First-principles data

PET-OMAD-S (machine-learned potential) predicts that LuScN₂ [No. 12] has a unit-cell volume (16 atoms) of 190.7 Å³.
PBE predicts that MgZn₃O₄ [No. 8] has a volume of the unit cell of 196.8 Å³, a number of formula units Z of 2 and a volume per atom of 12.30 Å³.
PET-MAD-S 1.6+D3(BJ) (machine-learned potential) gives KBeAs [P-6m2] a unit-cell volume of 66.42 Å³ and a number of atoms in the cell of 3.
MACE-MPA-0 (machine-learned potential) predicts that manganese telluride [No. 194] has a unit-cell volume (Z = 2) of 95.69 Å³.
HSE06 predicts that Ti₂PdSb₃ [No. 115] has a unit cell volume (Z = 1) of 120.0 Å³.
r2SCAN gives Ba₃PtZrSe₂S₄ [No. 9] a conventional cell volume (44 atoms) of 1206 Å³ and a volume per atom of 27.41 Å³.
PBEsol predicts that Hf3ZrN4 [C2/c] has a unit cell volume of 366.1 Å³, a number of formula units Z of 4 and a volume per atom of 11.44 Å³.
PET-OMat-S (machine-learned potential) predicts that KZn₄Bi₃ [No. 166] has a unit cell volume (hexagonal axes, Z = 3) of 721.2 Å³.
PBEsol predicts that LaCd [No. 51] has a volume of the unit cell (4 atoms) of 110.2 Å³.
r2SCAN gives TiNbGe₂ [No. 65] a volume of the unit cell (Z = 2) of 131.2 Å³.
r2SCAN predicts that Mn₂C [No. 58] has a unit cell volume (6 atoms) of 63.36 Å³.
r2SCAN predicts that LaCuPb [No. 186] has a unit cell volume of 152.7 Å³ and a number of atoms in the cell of 6.
PBEsol gives VNbCSn [P-6m2] a conventional cell volume (Z = 2) of 114.6 Å³ and a volume per atom of 14.32 Å³.
PBEsol predicts that Sc₅Pt₄Si [No. 123] has a volume of the unit cell (10 atoms) of 173.7 Å³ and a volume per atom of 17.37 Å³.
PBEsol+D3 predicts that ordered AlAs₀.₅Sb₀.₅ [No. 156] has a cell volume of 103.9 Å³, a number of atoms in the cell of 4 and a volume per atom of 25.98 Å³.
PBE+D3(BJ) gives Sb₂PClI₂ [No. 26] a unit cell volume of 357.3 Å³ and a number of atoms in the cell of 12.
PBEsol gives Ti2CuAl2 [Fmm2] a unit cell volume (20 atoms) of 295.0 Å³.
r2SCAN gives CaCuCd2 [Cmcm] a volume of the conventional unit cell of 340.8 Å³, a number of atoms in the cell of 16 and a volume per atom of 21.30 Å³.
PBEsol predicts that ScZnInO₄ [No. 160] has a volume of the conventional unit cell (hexagonal axes, Z = 3) of 264.6 Å³ and a volume per atom of 12.60 Å³.
optB86b-vdW predicts that Bi2GeTe4 [R-3m] has a volume of the conventional unit cell (hexagonal axes, Z = 3) of 680.2 Å³.
PBEsol predicts that Hf₂AuN [No. 194] has a cell volume V (Z = 2) of 124.2 Å³.
r2SCAN predicts that Ag₂PdF₃Br [No. 38] has a volume of the unit cell of 251.7 Å³ and a number of atoms in the cell of 14.
r2SCAN+rVV10 gives Rb₂NaAgBr₄ [No. 74] a cell volume V of 1001 Å³ and a number of atoms in the cell of 32.
SevenNet-l3i5 (machine-learned potential) predicts that wurtzite gallium antimonide has a cell volume (4 atoms) of 119.1 Å³.